triclinic PdSi<sub>3</sub>P<sub>2</sub> in P1, triclinic
functional: r²SCAN + spin-orbit coupling
remark: The undoped crystal's own electrons and holes change the coefficient by 10 μV/K or more up to 10¹⁸ per cm³ at 300 K, up to 10¹⁹ at 600 K and up to 10²⁰ at 900 K, and the second set's often at heavier doping and lower temperature too. Those values, of which some even have their sign reversed, hang on the gap, and on giving electrons and holes the same relaxation time. r2SCAN usually makes a gap too narrow. HSE06 gives these bands a gap of 0.35 eV
intrinsic conductivity normalised by the relaxation time τ at 300 K: 0.20 ×10¹⁸ per Ω m s
intrinsic conductivity normalised by the relaxation time τ at 600 K: 1.6 ×10¹⁸ per Ω m s
intrinsic conductivity normalised by the relaxation time τ at 900 K: 4.3 ×10¹⁸ per Ω m s

cubic lutetium oxide, Lu 4d level, reference: lutetium, in space group 194
functional: r2SCAN
core-electron binding energy shift (ΔCEBE): -1.48 eV
ΔBE (initial-state contribution): -3.51 eV
final-state contribution to the CLS: 2.04 eV

In2AsBi in I-42d
functional: PET-MAD-S 1.6 (machine-learned potential)
formation energy per atom: -0.21 eV per atom

tetragonal BaZnPF in P4/nmm, tetragonal, La incorporated on the Ba sublattice, in the growth that favours it most
functional: r²SCAN with HSE06 band edges
remark: further charges may be stable
midgap formation energy: -0.46 eV

monoclinic Na<sub>2</sub>Ni(PO<sub>4</sub>)F in P2<sub>1</sub>/c, monoclinic
functional: r²SCAN+U
distance between the nearest phosphorus and oxygen atoms: 1.52 angstrom
distance between the nearest nickel and fluorine atoms: 2.02 angstrom
distance between the nearest sodium and oxygen atoms: 2.28 angstrom
distance between the nearest sodium and fluorine atoms: 2.32 angstrom

Ba2AsSe3Br in Pnma, O on Br's site, in the growth that favours it most
functional: r²SCAN+rVV10 with HSE06 band edges
remark: further charges may be stable
midgap formation energy: 1.80 eV

β-krypton difluoride, at 0.5 GPa
functional: r²SCAN+rVV10
wavenumber of the lowest-lying optical phonon at the Brillouin zone centre (negative if imaginary): 34.97 cm⁻¹

monoclinic Y<sub>6</sub>GeSi<sub>2</sub>Te<sub>3</sub> in C2/m, monoclinic
functional: r²SCAN+rVV10
density of states at the Fermi energy: 0.11 per eV per atom

V5Mn4Fe2 in I4/mmm, (114) surface
functional: r2SCAN
WF: 4.03 eV

Ga4P3As in Cmc21
functional: DD-PBE0
theoretical max. energy gap near E<sub>F</sub>: 1.724 eV
theoretical HOMO-LUMO gap: 1.724 eV
expt.: GaP0.75As0.25 (alloy, F-43m): band gap = 2.12 eV (300 K, indirect, single-crystal epitaxial film, optical measurement)

monoclinic Ag<sub>2</sub>SnF<sub>8</sub> in C2/m, monoclinic
functional: HSE06
high-frequency dielectric constant ε<sub>∞</sub>: 2.72
optical index n: 1.65
birefringence: 0.222
reflectivity below the band gap: 0.060
electronic polarisability: 13.4 Å³ per formula unit

tetragonal LiAgPdCl<sub>6</sub> in P4<sub>2</sub>nm, tetragonal
functional: r²SCAN + spin-orbit coupling
r2SCAN band gap with spin-orbit coupling: 0.47 eV

triclinic HgWI<sub>6</sub> in P-1, triclinic
functional: r²SCAN+rVV10
formation energy per atom: -0.19 eV per atom

TaRuPt2 in P4/mmm
functional: r2SCAN
perceptual lightness L*: 82
CIE a*: -1
b* value: 1
chroma C*: 1

Mg<sub>x</sub>Zn<sub>1−x</sub>O (x = 0.0625)/Mg<sub>x</sub>Zn<sub>1−x</sub>O (x = 0.375) heterojunction (substrate: Mg<sub>0.3125</sub>Zn<sub>0.6875</sub>O(0001))
functional: HSE06 + spin-orbit coupling
remark: this method failed a lab check: barrier for holes
valence band lineup (Mg<sub>0.0625</sub>Zn<sub>0.9375</sub>O measured from Mg<sub>0.375</sub>Zn<sub>0.625</sub>O): 0.297 eV

tetragonal Sr<sub>2</sub>Ni<sub>3</sub>GaGe<sub>4</sub> in P-4m2, tetragonal
functional: r2SCAN
bulk resistivity times mean free path along the axis where the product is largest: 25.5 ×10⁻¹⁶ Ω m²

monoclinic K<sub>2</sub>SrPbO<sub>4</sub> in P2/m, monoclinic
functional: r2SCAN
volume: 16.9 Å³ per atom

Rb2Ag(SCN)3 in P21/c, (010) surface, ending in Rb over N
functional: r2SCAN
outward displacement of the outermost Rb atoms relative to the slab centre: -0.27 angstrom

Pb2O(OH)I in C2/m
functional: r²SCAN + spin-orbit coupling
valence-band spin splitting: 0.00 meV
valence-band spin-splitting constant: 0.00 eV Å
spin splitting of the conduction band: 0.00 meV
spin-splitting parameter α of the conduction band: 0.00 eV Å

tetragonal Ta<sub>2</sub>Ir<sub>5</sub>RuC<sub>4</sub> in I4/mmm, tetragonal
functional: HSE06
theoretical band gap E<sub>g</sub>: 0.00 eV

YFe3 in R-3m
functional: MS2
volume: 14.9 Å³ per atom

trigonal ScTiSbO<sub>6</sub> in P-31c, trigonal, Nb incorporated on the Ti sublattice
functional: r²SCAN with HSE06 band edges
(1+/0) defect level above the top of the valence band: 3.68 eV

orthorhombic CoNi<sub>7</sub> in Cmmm, orthorhombic
functional: r2SCAN
volume: 10.6 Å³ per atom

amorphous niobium titanium oxide (Ti/(Nb+Ti) = 0.49)
functional: r²SCAN+rVV10
remark: a learned potential made the glass; this method failed its lab check; its conductivities tend to be low
κ<sub>AF</sub> at 300 K: 0.961 W/mK
300 K thermal diffusivity: 0.406 mm²/s

monoclinic Li<sub>2</sub>MgTiSe<sub>4</sub> in P2/m, monoclinic
functional: r2SCAN
remark: without LO-TO splitting
ω<sub>max</sub>(Γ): 324 cm⁻¹

CaTa2O6 in Pnma, at 300 K
functional: r2SCAN
median heat-carrier MFP: 24 nm
median speed of heat-carrying phonons: 2.9 km/s
median relaxation time τ of the heat carriers: 6.8 ps

CsCaScBr6 in P312
functional: r²SCAN+rVV10
theoretical band gap E<sub>g</sub>: 3.92 eV

rhombohedral Mg<sub>3</sub>Cu<sub>7</sub>Zn<sub>2</sub> in R-3m, rhombohedral
functional: r2SCAN
formation energy per atom: -0.10 eV per atom

rhombohedral Ca<sub>3</sub>Pd<sub>2</sub>Au<sub>7</sub> in R-3m, rhombohedral
functional: r2SCAN
ε<sub>2</sub> at 0.5 eV excluding the intraband (Drude) term: 108
ε<sub>2</sub> at 0.75 eV excluding the intraband (Drude) term: 48
ε<sub>2</sub> at 1 eV excluding the intraband (Drude) term: 30
ε<sub>2</sub> at 1.25 eV excluding the intraband (Drude) term: 18
ε<sub>2</sub> at 1.5 eV excluding the intraband (Drude) term: 15
ε<sub>2</sub> at 2 eV excluding the intraband (Drude) term: 11

tetragonal Hf<sub>5</sub>RhSb<sub>2</sub>(101) in I4/mcm, tetragonal, 7.3 Å film
functional: r2SCAN
mean distance to the closest neighbouring atom: 2.733 angstrom
film thickness t from the outermost nuclear positions: 6.281 angstrom
smallest interatomic separation: 2.526 angstrom

rhombohedral Hf<sub>2</sub>GaC in R3m, rhombohedral, at 2 GPa
functional: PBEsol
remark: doubtful: the average over energy may be far from the value at the Fermi level itself, and can even change the other way
DOS near E<sub>F</sub> (about ±0.2 eV): 0.275 states/eV per atom

cubic ZrPtAuZn in F-43m, cubic
functional: r2SCAN
density ρ: 13.3 g/cm3